First-principles data

PBEsol predicts that Ti5N2 (space group C2/c) has an elastic shear modulus of 97 GPa and a Young's modulus (Y) of 247 GPa.